DFT results

Q: What does r2SCAN give for olivine-type Ca$_2$SiS$_4$ (temp. 600 K)?
A: The lattice thermal conductivity within one 100 nm grain (a) is 1.1 W/(m K), the lattice thermal conductivity within one 100 nm grain (b) is 1.6 W/(m K) and the lattice thermal conductivity within one 100 nm grain (c) is 2.3 W/(m K).

Task: estimate the r2SCAN result for Al$_2$HfSc$_4$ [R$\bar{3}$m, No. 166].
Answer: Curie Weiss temperature 88 K and magnon bandwidth 327 meV

Q: What does r2SCAN give for La$_3$PO$_3$ [C2/m, No. 12]?
A: The elastic constant (C46) is 1.5 GPa.

Q: What does rSCAN give for IrTi$_5$ [P4/mmm, No. 123] (remark: doubtful: it includes the strain energy of another functional's geometry)?
A: The formation energy is -0.33 eV/atom.